Computed values

With r²SCAN with the coupling to phonons, we obtain for B2 Mg3 O2 in R-3m, rhombohedral (spin-orbit: if heavy) a Sommerfeld constant from r2SCAN with any spin-orbit coupling correction included of 2.06 mJ/(mol K²). With r²SCAN with the coupling to phonons, we obtain for Mg2TiN2 in P-3m1 (spin-orbit: if heavy) a Sommerfeld constant from r2SCAN with any spin-orbit coupling correction included of 5.30 mJ/(mol K²).